r2SCAN+rVV10 run on (110) TlNbI₃Br₂Cl surface in P1 (remark: may be polar) finished: surface energy γ = 0.20 J m-2
r2SCAN run on Co in Fm-3m, (110) surface finished: surface energy γ = 2.75 J m-2 [lab value: Co (Fm-3m): mean surface energy = 1.95 J/m² (solid-vapour, near melting point)]
r2SCAN+rVV10 run on CrO₂F₂ (chromyl fluoride) in P2₁/c, (100) slab, terminated by O over O and Cr finished: surface energy γ = 0.14 J m-2
r2SCAN run on (112̄0) intermetallic Rh₂Co₄Pt surface in R3m, 6.5 Å film finished: surface energy γ = 2.19 J m-2
r2SCAN run on SrCa2Zn2Ga2 in R-3m, (11-20) surface, 4.5 Å film finished: surface energy γ = 0.73 J m-2
HSE06 run on francium ruthenium fluoride (FrRuF₆) in R3̄m, (112̄0) slab, 8.1 Å film finished: surface energy γ = 0.07 J m-2
PET-OMat-S (machine-learned potential) run on (112̄0) Ta₂NbCN₂ surface in P3m1, 7.4 Å film finished: surface energy γ = 2.68 J m-2
PBEsol run on Ba2NiZn in R3m, (11-20) surface, 4.3 Å film finished: surface energy γ = 0.48 J m-2